Task: estimate the r2SCAN with HSE06 band edges result for interstitial chromium in aluminum nitride (AlN).
Answer: transition level above valence band (+3/+2) 2.03 eV, transition level below conduction band (+3/+2) 3.57 eV, transition level above valence band (+2/+1) 2.91 eV, transition level below conduction band (+2/+1) 2.69 eV, transition level above valence band (+1/0) 4.37 eV and transition level below conduction band (+1/0) 1.23 eV